DFT-HSE06 run on Mg8La (I4/mmm), (110) surface, 13.6 Å film finished: theoretical energy gap = 0.0 eV
DFT-r2SCAN run on CoPdNi5(11-20) (R3m, No. 160), 5.0 Å thick finished: theoretical energy gap = 0.0 eV
DFT-HSE06 run on Sr4RhH7 (C2/m, No. 12) finished: theoretical energy gap = 0.0 eV
DFT-HSE06 run on cesium auride oxide (Cs3AuO) (P6_3/mmc, No. 194) finished: theoretical energy gap = 2.4 eV
DFT-PBEsol run on InPOTeSe2 (P1, No. 1) finished: theoretical energy gap = 1.2 eV
HISS+SOC run on MgCu2Se2 (P-3m1, No. 164) finished: theoretical energy gap = 2.0 eV
DFT-HSE06 run on Ag0.633Cu0.367GaO2 (R-3m, No. 166), substitutionally disordered alloy finished: theoretical energy gap = 2.1 eV
DFT-HSE06 run on PdSn7W8O32 (C2) finished: theoretical energy gap = 1.9 eV
DD-r2SCANH run on HfSn3O8 (P-4m2, No. 115), -1.5% [001] uniaxial strain finished: theoretical energy gap = 5.3 eV
DFT-HSE06 run on Ba3VSe5 (Pnma) finished: theoretical energy gap = 1.8 eV
GW (G₀W₀@r2SCAN) run on NaMgH3 (Pnma), start: r²SCAN finished: theoretical energy gap = 6.2 eV
DFT-r2SCAN run on BaMg3Ag (P6_3/mmc, No. 194) finished: theoretical energy gap = 0.0 eV
PBE0 run on Mg2Zn3SSe4 (R3m, No. 160), (10-10)-plane biaxial strain: +1.6%, cell clamped out of plane finished: theoretical energy gap = 3.1 eV
G0W0 with spin-orbit coupling run on monoclinic arsenic triselenide finished: theoretical energy gap = 2.2 eV; vs measured: band gap = 1.8 eV
HISS+SOC run on SrCuGaN (P4/nmm) finished: theoretical energy gap = 0.0 eV
HISS+SOC run on Ba3BeN2O (P4/mmm) finished: theoretical energy gap = 1.6 eV
DD-RSH-CAM with spin-orbit coupling run on SnGeS2 (Pmn21) finished: theoretical energy gap = 1.1 eV
DFT (LDA) run on Hg2Cd3S3Te2 (R3m, No. 160) finished: theoretical energy gap = 0.0 eV
DFT-r2SCAN run on SrZn3Ga (I4mm, No. 107), under biaxial strain of -0.75% in the (110) plane finished: theoretical energy gap = 0.0 eV
r2SCAN+rVV10 run on GaTi4Te8 (F-43m, No. 216) finished: theoretical energy gap = 0.0 eV
DFT-HSE06 run on La3BeCrS7 (P6_3, No. 173) finished: theoretical energy gap = 2.2 eV
r2SCAN+rVV10 run on C6H4O2NCl (P-1) finished: theoretical energy gap = 3.1 eV
DFT-HSE06 run on Li2BaGeSeS3 (Cm) finished: theoretical energy gap = 3.0 eV
DFT (LDA) run on ZrRh8 (I4/mmm) finished: theoretical energy gap = 0.0 eV
DFT-HSE06 run on KRhNp2S4 (Cmcm) finished: theoretical energy gap = 0.0 eV
DFT-HSE06 run on K2UO2F4 (C2/m) finished: theoretical energy gap = 5.1 eV
DFT-HSE06 run on Be3SiAs2Te2 (P-4m2, No. 115) finished: theoretical energy gap = 1.4 eV
AM05 run on barium metasilicate (BaSiO3) (R-3m, No. 166), -1.5% [1-100] uniaxial strain finished: theoretical energy gap = 3.6 eV
r2SCAN+U run on LiCu2MnCl6 (C2/c) finished: theoretical energy gap = 0.0 eV
DFT-r2SCAN run on BaCaAsBr (R-3m, No. 166), using the BaCaSbBr cell parameters finished: theoretical energy gap = 2.4 eV
DFT-HSE06 run on LaY2ScS4 (P2/m) finished: theoretical energy gap = 0.0 eV
GW (G₀W₀@r2SCAN) run on ordered Hg0.5Cd0.5S (R3m, No. 160) finished: theoretical energy gap = 1.1 eV